We ran WC on rock-salt AlN (+2.4% biaxial (001) strain at constant perpendicular cell length) and found that its theoretical energy band gap is 3.85 eV. Measurements on unstrained AlN (phase not stated) find a band gap of 6.2 eV (extrapolated to 0 K, Varshni fit).
When Ni at the Pd position in LaPd₂F₈ in No. 12 (1 out of 6) is calculated with DFT (r2SCAN), the unit-cell edge length a is 7.990 Å, the b-axis lattice constant is 7.795 Å, the lattice parameter c is 5.572 Å, the average nearest-neighbor distance at the 4-coordinate dopant site is 1.926 Å and the ΔV/V (per-atom volumes) is -2.092 %.